Computed values

* AuIrBa₂Ge [P4/nmm]: r2SCAN colour CIELAB (L*) 69, colour CIELAB (a*) -2, colour CIELAB (b*) 16, colour CIELAB (C*) 16
* PdCoMn₄Mo₆ [I4/mmm]: PBEsol lowest optical phonon at the zone centre (negative if imaginary) 93.23 cm⁻¹
* ScInAl2N4 [C2/m]: HSE06 lowest optical phonon at the zone centre (negative if imaginary) 171.8 cm⁻¹
* AgEuP [P6₃/mmc]: r2SCAN colour CIELAB (L*) 70, colour CIELAB (a*) -3, colour CIELAB (b*) -7, colour CIELAB (C*) 8
* InRh₂Np₂ [P4/mbm]: r2SCAN elastic constant (C11) 143 GPa, elastic constant (C12) 90.6 GPa, elastic constant (C13) 84.3 GPa, elastic constant (C33) 138 GPa, elastic constant (C44) 38.3 GPa, elastic constant (C66) 39.4 GPa
* Sn₈Cu₂Pt [C2/m]: r2SCAN width of hyperbolic range 0.00 eV, mean interband ε2 from 800 to 2500 nm 63
* Mo₅Ta [P3̄m1]: EAM (force field) lowest optical phonon at the zone centre (negative if imaginary) 141.8 cm⁻¹
* (1 0 1)-oriented In₄Sb₃Se surface [I4̄2m], terminated by a half-occupied layer of Se, with In beneath: r2SCAN+rVV10 tensile surface stress averaged over directions 1.3 N/m